Within r²SCAN+rVV10, MnOSe (Pnma) is found to have a calculated monolayer energy gap of 0.25 eV and a calculated minimum vertical band gap of the free-standing layer of 0.83 eV.